CuPdHf₄P₂ in Pm
functional: DFT-r2SCAN
energy of formation: -0.91 eV per atom

amorphous Fe–Hf–Si (67 at.% Fe, 13 at.% Hf and 20 at.% Si)
functional: DFT-r2SCAN
remark: a learned potential made the glass
harmonic heat capacity (100 K): 0.196 J/(g K)
harmonic heat capacity (150 K): 0.267 J/(g K)
harmonic heat capacity (200 K): 0.305 J/(g K)
harmonic heat capacity (250 K): 0.328 J/(g K)
harmonic heat capacity (300 K): 0.341 J/(g K)
harmonic heat capacity (400 K): 0.356 J/(g K)

CuZrAs₂ in P4/nmm
functional: DFT-r2SCAN
remark: metallic, and in good metals electrons carry most of the heat
bulk over shear modulus: 2.33
longitudinal sound speed: 5.05 km/s
transverse sound speed: 2.64 km/s
mean sound speed: 2.95 km/s
Debye temperature: 342 K
minimum lattice thermal conductivity: 0.87 W/(m K)

MnSrNa₂Br₈ in P2/m
functional: r²SCAN+U+rVV10
energy above hull: 109 meV/atom
density: 3.89 g/cm³

BiAl₀.₅Sc₀.₅O₃/LaAl₀.₇₅Sc₀.₂₅O₃ heterojunction on a (001) SrTiO₃ substrate
functional: a dielectric-dependent hybrid + spin-orbit coupling
remark: this method failed a lab check: barrier for electrons
electron barrier from the first layer into the second: 1.87 eV

Ga₈Pt₂Ni₃ in Cmmm
functional: DFT-r2SCAN
electrons per atom (filled shells, Ni 3d): 8.9
band centre from the Fermi level (filled shells, Ni 3d): -2.32 eV
electrons per atom (filled shells, Pt 5d): 9.0
band centre from the Fermi level (filled shells, Pt 5d): -4.16 eV
electrons per atom (filled shells, Ga 4s): 1.1
band centre from the Fermi level (filled shells, Ga 4s): -7.25 eV

Pt₂Rh₅Mo₂ in C2/m
functional: DFT-r2SCAN
plasma frequency: 3.79 eV
rms Fermi velocity: 3.03 ×10⁵ m/s
resistivity times mean free path: 11.3 ×10⁻¹⁶ Ω m²
lowest plasma frequency: 3.28 eV
highest plasma frequency: 4.20 eV
resistivity times mean free path along best axis: 9.15 ×10⁻¹⁶ Ω m²

GaHg₂AgSe₄ in I-42m
functional: PET-OMat-S+D3(BJ) (machine-learned potential)
remark: without LO-TO splitting
top optical phonon: 232 cm⁻¹

Ir₂CdS₄ in Fd-3m
functional: DFT-r2SCAN
mean Bader charge (Cd): 0.88 e
mean Bader charge (Ir): 0.61 e
mean Bader charge (S): -0.53 e

SnVP₂O₈ in P2₁/m
functional: DFT-HSE06
calculated band gap: 1.41 eV

Cu3TaTe4 in P-43m, N on Te's site, in the growth that favours it most
functional: r²SCAN+rVV10 with HSE06 band edges
formation energy with Fermi level in mid gap: 2.09 eV

KAs₄O₆N₃ in P6/mmm, (11-20) facet, half a layer of O termination above KAs₄O₂N₃
functional: DFT-r2SCAN
surface energy: 0.31 J/m²